Simulation summary

Q: What does r²SCAN give for τ-boride Sc2Ni21B6?
A: The conventional cell volume is 1146 Å³, the number of formula units Z is 4 and the volume per atom is 9.880 Å³.

Task: estimate the HSE result for In2Ga5P4As3 in Cm.
Answer: cell volume 640.4 Å³ and number of formula units Z 2

Task: estimate the r²SCAN+U result for Cs3Mn3V4O16 in P-1.
Answer: unit cell volume (Z = 1) 436.5 Å³

Task: estimate the r²SCAN result for Ti3GeO8 in P2/m.
Answer: unit cell volume (12 atoms) 121.7 Å³

Q: What does HSE give for AlPN2 in Cc?
A: The cell volume is 207.2 Å³ and the number of formula units Z is 4.

Q: What does PET-MAD-S 1.6+D3(BJ) (machine-learned potential) give for In2BAlN4 in I-4?
A: The volume of the conventional unit cell is 176.2 Å³, the number of formula units Z is 2 and the volume per atom is 11.01 Å³.

Task: estimate the GGA-PBEsol result for MoSi in Pm-3m.
Answer: unit-cell volume (Z = 1) 27.59 Å³

Task: estimate the r²SCAN result for EuPtAlSn in Cmc2_1.
Answer: unit-cell volume (Z = 4) 355.0 Å³

Q: What does GGA-PBEsol give for Cu4Bi3SbS8 in Pm?
A: The cell volume V (Z = 1) is 333.9 Å³ and the volume per atom is 20.87 Å³.

Q: What does SOGGA give for Hf3Ir in Pm-3n?
A: The volume of the conventional unit cell (8 atoms) is 148.0 Å³ and the volume per atom is 18.50 Å³.

Q: What does HSE give for SrPbNb2O8 in C2/m?
A: The cell volume V (Z = 2) is 414.5 Å³.

Task: estimate the GGA-PBEsol result for Ir2MgAl in P4/mmm.
Answer: unit cell volume (4 atoms) 55.44 Å³

Q: What does vdW-DF-C09 give for Ta2Ir in I4/mmm?
A: The volume of the conventional unit cell (6 atoms) is 99.47 Å³.

Task: estimate the r²SCAN result for CsNaK4I6 in C2/m.
Answer: unit cell volume (Z = 2) 1082 Å³ and volume per atom 45.09 Å³

Q: What does PET-OMAD-S (machine-learned potential) give for Sr2SeTe in R-3m?
A: The unit cell volume (hexagonal axes, 12 atoms) is 393.1 Å³.

Q: What does optB88-vdW give for ZrTi2N3 in P-3m1?
A: The cell volume V (Z = 1) is 63.01 Å³.

Q: What does GGA-PBEsol give for BaPdGe3 in I4mm?
A: The unit cell volume (10 atoms) is 211.2 Å³ and the volume per atom is 21.12 Å³.

Task: estimate the DFT-LDA result for CaC2N2Se2 in C2/c.
Answer: cell volume V (28 atoms) 475.0 Å³ and volume per atom 16.96 Å³

Q: What does r²SCAN give for CoTa3S6 in P6_322?
A: The unit cell volume is 347.0 Å³ and the number of formula units Z is 2.

Task: estimate the GGA-PBEsol result for Cu6ZnGe in P-6m2.
Answer: unit-cell volume 96.53 Å³ and number of atoms in the cell 8

Task: estimate the r²SCAN result for HfRhCuZn in F222.
Answer: unit cell volume (16 atoms) 236.9 Å³

Q: What does r²SCAN give for Mn3Co4Ga in I4/mmm?
A: The volume of the conventional unit cell is 182.9 Å³ and the number of formula units Z is 2.

Task: estimate the PET-OMat-S (machine-learned potential) result for Cd2TeS in P-4m2.
Answer: unit cell volume (4 atoms) 123.9 Å³

Task: estimate the GGA-PBEsol result for SnZn2O3 in Immm.
Answer: unit-cell volume 142.5 Å³, number of formula units Z 2 and volume per atom 11.88 Å³

Q: What does r²SCAN give for Cu2TiSe2Te in Imm2?
A: The conventional cell volume (Z = 2) is 280.7 Å³.

Q: What does SevenNet-l3i5 (machine-learned potential) give for Mo3Re7 in P3m1?
A: The volume of the conventional unit cell is 155.1 Å³, the number of atoms in the cell is 10 and the volume per atom is 15.51 Å³.

Task: estimate the GGA-PBEsol result for RuIrNi3Al5 in P4mm.
Answer: cell volume 124.0 Å³ and number of atoms in the cell 10

Task: estimate the r²SCAN result for KCoO2 in P4/nmm (remark: not the ground state).
Answer: conventional cell volume (8 atoms) 114.7 Å³

Task: estimate the r²SCAN result for Hf3BN in P21/m.
Answer: conventional cell volume 144.4 Å³, number of formula units Z 2 and volume per atom 14.44 Å³

Q: What does r²SCAN+rVV10 give for IrRh in P4/mmm?
A: The cell volume V (Z = 1) is 27.64 Å³.

Task: estimate the MACE-MPA-0 (machine-learned potential) result for Hf3WN4 in Cmmm.
Answer: unit cell volume (16 atoms) 180.9 Å³

Q: What does MACE-MPA-0 (machine-learned potential) give for WNb4C5 in R-3m?
A: The unit cell volume (hexagonal axes) is 336.3 Å³ and the number of formula units Z is 3.